Simulation summary

Formula & Space group & System & Functional & Median free path ℓ of the phonons that carry heat [nm] & Median group speed of heat-conducting phonon modes [km/s] & τ_median of heat-conducting phonons [ps] \\
\hline
triclinic SnZnCu₂Se₃S & P1 & temperature: 300 K & r²SCAN & 220 & 2.4 & 91 \\
HoHO & F-43m & at 600 K & r²SCAN & 41 & 3.0 & 11 \\